{"compound": "NiV2O6", "space_group": "P-1", "system": "ion: Li, by: interstitial, directions: 1", "method": "r2SCAN+U (on a learned potential's structures, which DFT didn't relax again where its forces were small, with any size correction from that potential's own relaxations)", "lithium interstitial migration energy along the most favorable pathway [eV]": 1.193}